According to PBEsol, rhombohedral Ga₂PbBr₆ (R3) (ε_biax = -3% in the (0001) plane) has a computed direct gap E_g,dir of 2.532 eV.
According to rVV10, Sb4Se3 (Pnma) (at 1.5 GPa) has a computed direct gap E_g,dir of 0.544 eV.
According to OFR2, trigonal HfTi₃Ge₂C₆ (P3m1) (lattice fixed to that of HfTi₃Si₂C₆) has a computed direct gap E_g,dir of 0.995 eV.
At the r2SCAN level, rhombohedral LiGeP (R3m) shows a computed direct gap E_g,dir of 1.602 eV.
At the SCAN0 level, trigonal CsScBiH (P3m1) shows a computed direct gap E_g,dir of 3.276 eV.
According to PBEsol, Sr2ZrPbO6 (Pm) has a computed direct gap E_g,dir of 1.891 eV.
At the B3LYP level, orthorhombic CN (Pnnm) (uniaxial strain ε = -0.5% along [010]) shows a computed direct gap E_g,dir of 6.543 eV, a strain-induced change in total energy of 0.237 meV/atom and a uniaxial stress σ (positive in tension) of -2.458 GPa.
According to sX-LDA, the rhombohedral NaLaSe₂ (112̄0) surface (R3̄m) (13.0 Å slab) has a computed direct gap E_g,dir of 2.269 eV.
At the HSE06@PBE level, triclinic Rb₄SiO₄ (P1̄) (-3% strain along [100], no Poisson relaxation) shows a computed direct gap E_g,dir of 4.553 eV.
At the MGGAC level, cubic BaSiBr₆ (Fm3̄m) shows a computed direct gap E_g,dir of 2.706 eV.
At the DD-RSH-CAM level, trigonal Hf₂TiGeC₄ (P3m1) shows a computed direct gap E_g,dir of 1.813 eV.
According to HSEsol, rhombohedral CsNa₂Sb (R3̄m) has a computed direct gap E_g,dir of 0.875 eV and a harmonic average of the effective mass of holes over crystal directions of 0.302 m₀.